DFT results

Compound, Symmetry, Method, Remark, Result
double perovskite LuBa2SbO6, -, r2SCAN meta-GGA, -, unit cell volume (Z = 4) 585.2 Å³
Ti6CSe2, #12, PET-OMat-S (machine-learned potential), -, unit cell volume 269.5 Å³; number of formula units Z 2; volume per atom 14.97 Å³
NiLaSrO4, #107, r2SCANh, -, unit cell volume (14 atoms) 180.2 Å³
MgCd3S2Se2, #160, r2SCAN+D3(BJ)-ATM, -, unit cell volume (hexagonal axes) 626.0 Å³; number of atoms in the cell 24
cesium strontium fluoride (CsSrF3), #221, PET-MAD-S 1.6 (machine-learned potential), -, unit cell volume 108.1 Å³; number of formula units Z 1; volume per atom 21.61 Å³
SrGeO2, #59, r2SCAN+rVV10, -, unit cell volume 152.3 Å³; number of atoms in the cell 8; volume per atom 19.04 Å³
RbCs2Cl3, #164, r2SCAN meta-GGA, -, unit cell volume 243.2 Å³; number of atoms in the cell 6
Ga6InAlSb8, #216, r2SCAN meta-GGA, -, unit cell volume 1902 Å³; number of atoms in the cell 64
V2TiSi2C5, #156, AM05, -, unit cell volume (Z = 1) 112.4 Å³
SnNi3, I4/mmm, r2SCAN+rVV10, -, unit cell volume 198.9 Å³; number of atoms in the cell 16
CuLuC, #131, HSE06 hybrid DFT, -, unit cell volume (6 atoms) 90.77 Å³
Sn3Zr5, #193, "PET-OMATPES (a learned potential that was trained on r2SCAN), at its own relaxed structure and not DFT's", -, unit cell volume (Z = 2) 365.0 Å³; volume per atom 22.81 Å³
Al2Sr3Ge2, #71, r2SCAN meta-GGA, -, unit cell volume 396.6 Å³; number of atoms in the cell 14
In3AlAsP3, Pmm2, HSE06 hybrid DFT, -, unit cell volume 198.6 Å³; number of formula units Z 1
β-diniobium carbide, #162, AM05, -, unit cell volume (9 atoms) 123.5 Å³
CeCs2F6, #164, DFT (PBE), -, unit cell volume 201.3 Å³; number of atoms in the cell 9
ZnBa4S5, #12, r2SCAN meta-GGA, -, unit cell volume 1185 Å³; number of atoms in the cell 40
AgYS2, #109, HSE06 hybrid DFT, -, unit cell volume 353.3 Å³; number of atoms in the cell 16
Mn4Sc2SiGeC2, #38, DFT (PBEsol), -, unit cell volume 250.4 Å³; number of formula units Z 2
TiFe2Cl6, #12, r2SCAN+U+rVV10, -, unit cell volume (18 atoms) 395.5 Å³
Au2PTe3I2, #6, DFT (PBE), -, unit cell volume (8 atoms) 245.0 Å³
TaBaSbO6, #163, r2SCAN meta-GGA, -, unit cell volume (18 atoms) 284.6 Å³
Al5IrTi2, #12, PET-OMat-S (machine-learned potential), -, unit cell volume (Z = 2) 250.1 Å³; volume per atom 15.63 Å³
AuPd2, I4/mmm, DFT-LDA, -, unit cell volume 90.37 Å³; number of atoms in the cell 6; volume per atom 15.06 Å³
Ba, Im-3m, DFT-LDA, -, unit cell volume (2 atoms) 108.4 Å³; volume per atom 54.19 Å³
SnInNiPd, #99, SevenNet-0 (machine-learned potential), -, unit cell volume 73.11 Å³; number of formula units Z 1; volume per atom 18.28 Å³
BaLaZr2O6, P4/mmm, MACE-MPA-0 (machine-learned potential), -, unit cell volume 148.5 Å³; number of formula units Z 1
Ni2CuAl, P4/mmm, DFT-LDA, -, unit cell volume (Z = 1) 43.18 Å³; volume per atom 10.79 Å³
CuPd2La2, #12, r2SCAN meta-GGA, -, unit cell volume 466.4 Å³; number of atoms in the cell 20; volume per atom 23.32 Å³
Ga4GeSb2Te, #121, MS0, -, unit cell volume 442.9 Å³; number of atoms in the cell 16; volume per atom 27.68 Å³
ZnLa3N, #123, DFT (PBEsol), -, unit cell volume (5 atoms) 117.0 Å³
sulfur (S), #152, PET-MAD-S 1.6 (machine-learned potential), doubtful: it relaxed to a cell whose proportions differ from the given one's by over 8%, unit cell volume 82.88 Å³; number of atoms in the cell 3